Simulation summary

Calculations on FeMnSr3O7 (I4mm) with r²SCAN+U yield an effective density of valence states at 300 K of 4.3e+19 per cm³, a distance to the next valence band of its spin of 0.00 eV and a distance to the valence top of the other spin of 0.50 eV.
With r2SCAN, we obtain for ordered Ba0.0625Sr0.75Ca0.1875 (P4/mmm) a magnetic moment of 0.17 μB per atom.
With r2SCAN, we obtain for KBiW2O8 (potassium bismuth double tungstate) (C2/c) (T/K = 300) a median free path (heat carriers) of 3.1 nm, a median speed (heat carriers) of 1.8 km/s and a median lifetime (heat carriers) of 2.4 ps.
Calculations on CsCaC2O6 (C2/c) with r2SCAN yield a formation energy of -1.94 eV per atom.
Calculations on CaS(100)/Ba3P4(110) with r²SCAN+rVV10 with HSE06 band edges yield a valence offset (film less substrate) of -1.92 eV and a conduction offset (film less substrate) of 0.409 eV.
With r2SCAN, we obtain for RuFeTiSi (F-43m) an electronic permittivity of 26.0, an ionic permittivity of 25.6, a refractive index of 5.10, a birefringence of 0.000, a reflectance below the gap of 0.452 and an electronic polarisability of 10.5 Å³ per formula unit.
Calculations on Fmmm Cs2P3(001) on C2/c Bi2Se3O10(110) with r²SCAN+rVV10 yield a work of separation of 0.57 J/m², a shortest distance across of 2.43 Å and an interface dipole of -3.39 eV.
With r2SCAN, we obtain for Mg2La2Li2Si3Ge (C2) a lowest optical phonon at the zone centre (negative if imaginary) of 82.25 cm⁻¹.
Calculations on electrons in V2O5 (Pnma) with r²SCAN+SOC yield a highest power factor over relaxation time (300 K) of 9.3 ×10¹⁰ W/(m K² s), a highest power factor over relaxation time (600 K) of 16 ×10¹⁰ W/(m K² s) and a highest power factor over relaxation time (900 K) of 17 ×10¹⁰ W/(m K² s).
Calculations on SiSb (C2/m) with HSE06 yield a calculated band gap of 1.00 eV.
With r2SCAN, we obtain for HfAsSe (Immm) a unscreened plasma energy of free electrons of 1.51 eV, a least unscreened plasma energy over polarisations of 0.87 eV, a lowest plasmon of 20.27 eV, a sunlight absorbed by an opaque piece of 56 %, a daylight through a 10 nm film of 36 % and a width of hyperbolic range of 0.59 eV.
With r²SCAN shifted to the HSE06 gap, we obtain for Mo3FeS4 (P-1) a refractive index at long wavelengths of 4.09, an electronic permittivity of 16.8, a refractive index at 589 nm of 3.98, a birefringence at long wavelengths of 0.247, a birefringence at 589 nm of 0.947 and an onset of direct absorption at 1 per μm of 1.30 eV.
Calculations on NbZr3Hf (P-1) with HSE06 (remark: doubtful: it includes the strain energy of another functional's geometry) yield a formation energy of 0.09 eV per atom.
With r²SCAN+rVV10, we obtain for amorphous La83Zr17 oxide (remark: a learned potential made the glass) a density of 6.201 g/cm³, a Young's modulus of 89.735 GPa, a mean coordination of the cations of 6.597, a mean bond length of 2.418 Å and a formation energy of -3.686 eV/atom.
Calculations on AgSO4·H2O (P-1) with r2SCAN yield a calculated gap slope with log volume of 0.39 eV, a calculated least direct gap slope with log volume of 0.84 eV and a log moment slope with log volume of -0.03.
With r²SCAN+rVV10, we obtain for Al4Hg2GeSiAs8 (C2) a density of 5.36 g/cm³, an energy above competing phases of 30 meV/atom and a cohesive energy of 3.42 eV/atom.
Calculations on Rh4CsGe3 (P4/mmm) with r²SCAN+rVV10 yield a shear modulus of 34 GPa and a Young's modulus of 86 GPa.
Calculations on ZrO(SO4) (zirconyl sulphate) (C2/c) with r2SCAN yield an electron effective mass of 3.00 electron masses.
Calculations on Zn3AuZr (P21/m) with r2SCAN yield an electrons per atom (filled shells, Zr 4d) of 3.7, a band centre from the Fermi level (filled shells, Zr 4d) of -1.92 eV, an electrons per atom (filled shells, Au 5d) of 9.7, a band centre from the Fermi level (filled shells, Au 5d) of -5.23 eV, an electrons per atom (filled shells, Zn 3d) of 10 and a band centre from the Fermi level (filled shells, Zn 3d) of -7.65 eV.
With HSE06, we obtain for neutral interstitial H (H_{i}) in HgSn2Pb3Te6 (Pm) (24-atom supercell) a density of states within about 0.4 eV of the Fermi level of 0.175 states/eV per atom.
Calculations on Y5Ge3 (P63/mcm) with r2SCAN yield a shear modulus of 55.3 GPa, a Young's modulus of 133 GPa, a Poisson ratio of 0.20, a density of 5.46 g/cm³, a hydrostatic bulk modulus of 73.0 GPa and a universal anisotropy index of 0.11. In experiments on it, the density is 5.4 g/cm³ (hexagonal).
With revTPSS, we obtain for filled skutterudite Fe4PrP12 a bulk modulus of 167 GPa.
With PBEsol, we obtain for Fr4K2ICl5 (P-3m1) (at 4 GPa) a volume of 34.2 Å³ per atom.
With r2SCAN, we obtain for Sn2GaTa5 (I4/mcm) a permittivity at 633 nm (ε1) of 3.9 and a permittivity at 633 nm (ε2) of 22.